Within r2SCAN meta-GGA, magnesium metavanadate (MgV2O6) (Amm2) is found to have an energy spacing of the two uppermost valence bands of 0.09 eV.
Li2SrUF8 (I-4) was studied in HSE06 hybrid DFT, where its calculated smallest valence-to-conduction band separation at the same k-point equals 3.44 eV.
CrSbTe (P213) was studied in r2SCAN meta-GGA, where its Cr magnetic moment equals 3.16 μB, its Sb magnetic moment equals -0.18 μB and its Te magnetic moment equals -0.10 μB.
Experiment gives unstrained MoC0.5 (alloy, β, hexagonal, P63/mmc) a band gap of 0 eV (a metal, no gap). Within mBEEF, CMo2 (P-3m1) (+0.75% biaxial strain in the (10-10) plane) is found to have a calculated bandgap of 0.00 eV.
CuLi2Se4Ta (P-42m) was studied in r²SCAN+rVV10, where its Ta–Se nearest-neighbor distance equals 2.42 angstrom, its Cu–Se nearest-neighbor distance equals 2.44 angstrom and its Li–Se nearest-neighbor distance equals 2.59 angstrom.
Within MACE-MPA-0 (machine-learned potential), YGe3 (Cmcm) (+1.6% biaxial strain in the (010) plane) (remark: without LO-TO splitting) is found to have a highest phonon wavenumber at q = 0 (without LO–TO splitting) of 193 cm-1.
In2AlMoO6 (R3) was studied in r²SCAN+U, where its antiferromagnetic ordering temperature equals 1.6 K, its mean-field critical temperature equals 4.6 K, its asymptotic Curie temperature equals -2.6 K, its bandwidth of the spin-wave dispersion equals 1.9 meV, its highest magnon speed equals 0.57 km s⁻¹ and its slowest spin-wave velocity v_sw equals 0.08 km s⁻¹.
The (100) surface plane of AsFrSe3 (P21) (19.8 Å film) was studied in DFT (PBEsol), where its surface electron affinity (EA) equals 3.02 eV.
Within r²SCAN+U shifted to the HSE06 gap, F5O7V4 (P1) is found to have a calculated E_onset − E_g of 0.24 eV, a direct absorption edge (α = 10 μm⁻¹) of 2.96 eV, a direct contribution to the absorption coefficient at 589 nm of 0.00 per μm and a limiting efficiency of a 0.5-micrometre-thick solar cell based on the direct absorption spectrum of 6.4 %.
Within r²SCAN+rVV10, Au2BaSb2 (P4/nmm) is found to have a bare Drude plasma energy of 4.37 eV, a minimum unscreened ħω_p over polarizations of 2.71 eV, a lowest-energy plasmon of 11.34 eV, a fraction of incident sunlight absorbed by an opaque specimen of 46 %, a visible light transmittance of a 10 nm film of 29 % and a width of the hyperbolic region of 0.00 eV.
Within r²SCAN with HSE06 band edges, the F(Se) defect in Mo2RuSe4 (P-1) (site 2i at 0.28 0.79 0.78, in the growth that favours it most) (remark: further charges may be stable) is found to have a formation energy at the VBM for charge state +1 of 0.67 eV and a formation energy at the VBM for charge state 0 of 1.32 eV.
Ag3CuHf2 (P4mm) was studied in r2SCAN meta-GGA, where its shear modulus equals 33.5 GPa, its Young's modulus of elasticity equals 92.8 GPa, its negative ratio of transverse to axial strain equals 0.38, its mass density equals 11.7 g/cm3, its bulk modulus (K) equals 134 GPa and its universal anisotropic index equals 15.
AgCl5CuTl2 (Cmc21) was studied in r2SCAN meta-GGA, where its mean-field critical temperature equals 135 K, its asymptotic Curie temperature equals 133 K and its bandwidth of the spin-wave dispersion equals 249 meV.
In2Mg3Sc3 (Pm) was studied in r2SCAN meta-GGA, where its interband imaginary permittivity ε″ at 0.5 eV equals 49, its interband imaginary permittivity ε″ at 0.75 eV equals 42, its interband imaginary permittivity ε″ at 1 eV equals 31, its interband imaginary permittivity ε″ at 1.25 eV equals 27, its interband imaginary permittivity ε″ at 1.5 eV equals 24 and its interband imaginary permittivity ε″ at 2 eV equals 21.
PdSrZn4 (P-6m2) was studied in r2SCAN meta-GGA, where its E_f equals -0.37 eV/atom.
Within r2SCAN meta-GGA, Sr2AgAu4Ge3 (P-4m2) is found to have an average volume per atom of 21.8 Å^3/atom.
Ga2GeO5 (Pnnm) (at 300 K) was studied in r2SCAN meta-GGA, where its κ_L equals 3.1 W m-1 K-1, its lattice thermal conductivity without isotope scattering equals 3.2 W m-1 K-1, its lattice thermal conductivity including grain-boundary scattering (100 nm grains) equals 2.6 W m-1 K-1, its lattice thermal diffusivity α_L equals 1.3 mm²/s, its C_V equals 2.43 MJ/(m³ K) and its anharmonic phonon linewidth as a percentage of phonon frequency (weighted by heat capacity) equals 3.1.
Within HSE06 hybrid DFT, DyPt3B (P4mm) is found to have an intrinsic a-axis conductivity normalised by the relaxation time τ at 300 K of 390 ×10¹⁸ per Ω m s, an intrinsic a-axis conductivity normalised by the relaxation time τ at 600 K of 400 ×10¹⁸ per Ω m s, an intrinsic a-axis conductivity normalised by the relaxation time τ at 900 K of 400 ×10¹⁸ per Ω m s, an intrinsic electrical conductivity in the c direction divided by the relaxation time at 300 K of 500 ×10¹⁸ per Ω m s, an intrinsic electrical conductivity in the c direction divided by the relaxation time at 600 K of 500 ×10¹⁸ per Ω m s and an intrinsic electrical conductivity in the c direction divided by the relaxation time at 900 K of 500 ×10¹⁸ per Ω m s.
Within r²SCAN+rVV10 shifted to the HSE06 gap, AlInTe4Zn (I-4) is found to have a calculated E_onset − E_g of 0.13 eV, a direct absorption edge (α = 10 μm⁻¹) of 2.67 eV, a direct contribution to the absorption coefficient at 589 nm of 1.6 per μm and a limiting efficiency of a 0.5-micrometre-thick solar cell based on the direct absorption spectrum of 20.4 %.
Within r2SCAN meta-GGA, BaCo4N2 (P-1) is found to have a mass density of 6.68 g/cm3, an energy above the convex hull of competing phases of 53 meV/atom, an E_coh per atom of 4.60 eV/atom and a DOS(E_F) of 0.57 per eV per atom.
Within HISS, MoCu2Al (P63/mmc) is found to have a net magnetic moment μ of 0.46 μB/atom.
S4Sc4Si (Cc) was studied in PET-OMat-S (machine-learned potential) (remark: without LO-TO splitting), where its highest phonon wavenumber at q = 0 (without LO–TO splitting) equals 407 cm-1.
Pt3FeNi4 (Pmm2) was studied in HSE06 hybrid DFT (remark: doubtful), where its E_f equals -0.31 eV/atom.
Pt3Rh (Pm-3m) (on the lattice of Mn3Rh) was studied in TASK, where its density of states within about 0.2 eV of the Fermi energy equals 1.095 states/eV per atom and its average v_F equals 5.575 10⁵ m/s.
Br6RbRuTl (P312) was studied in r²SCAN+rVV10 shifted to the HSE06 gap, where its direct absorption edge (α = 10 μm⁻¹) equals 1.38 eV.
CuFeRh6 (P4/mmm) was studied in r2SCAN meta-GGA, where its average volume per atom equals 13.4 Å^3/atom.
Within PBEsol+DMFT at 600 K with a fixed double counting, Fe7NiScTa3 (P3m1) (double counting: fixed, bands: pbesol, kelvin: 600) is found to have a proportion of states on the magnetic ions at the poorer edge of the DMFT band gap, defined as 0 if the gap is absent or set by a broad band of 0.00 %.
Within r2SCAN meta-GGA, CaF6MgRb2 (Fm-3m) is found to have a lowest ω_opt(Γ) (< 0 if imaginary) of 86.05 cm-1.
Within PET-OMAD-S (machine-learned potential), Ba4BrHN2 (R-3m) (remark: without LO-TO splitting) is found to have a highest phonon wavenumber at q = 0 (without LO–TO splitting) of 669 cm-1.
Within r2SCAN meta-GGA, disodium cyanamide (Na2CN2) (C2/m) (at 300 K) is found to have a C_V of 2.40 MJ/(m³ K).
Within r2SCAN meta-GGA, Ir3Ru3V2 (R-3m) (1 + 1 superlattice) is found to have an average volume per atom of 13.6 Å^3/atom.
Hf0.8Y0.2O1.38N0.35/GaN was studied in r²SCAN with hybrid band edges (remark: a learned potential made the glass), where its ΔE_v (barrier for holes) equals 0.176 eV.